DFT results

With r2SCAN, we obtain for monoclinic GaYGeO5 in C2/c a magnetic moment of 0.0 μB per atom.

Calculations on orthorhombic SnRb2O3 in Cmcm with r2SCAN yield a magnetic moment of 0.0 μB per atom.

With r2SCAN, we obtain for K4Fe(CN)5 in Cm (remark: the magnetic order is undecided) a magnetic moment of 0.2 μB per atom.

With r2SCAN, we obtain for monoclinic ReTiCa2O6 in P21/c a magnetic moment of 0.0 μB per atom.

Calculations on orthorhombic AuBa2Ge in Imma with PBE yield a magnetic moment of 0.0 μB per atom.

With PBEsol, we obtain for hexagonal AlCaGe in P-6m2 a magnetic moment of 0.0 μB per atom.

Calculations on tetragonal EuPbS2 in P4/mmm with r2SCAN+rVV10 (remark: the magnetic order is undecided) yield a magnetic moment of 0.0 μB per atom.

With r2SCAN, we obtain for cubic Sr2Ge in Fm-3m a magnetic moment of 0.0 μB per atom.

Calculations on cubic Ag2O in Pn-3m with HSE06 yield a magnetic moment of 0.0 μB per atom.

Calculations on ε-TaN in P-62m with r2SCAN yield a magnetic moment of 0.0 μB per atom.

Calculations on rhombohedral PbB2O4 in R-3 with r2SCAN yield a magnetic moment of 0.0 μB per atom.

With r2SCAN+rVV10, we obtain for monoclinic C12N2Br2F8 in C2/c a magnetic moment of 0.0 μB per atom.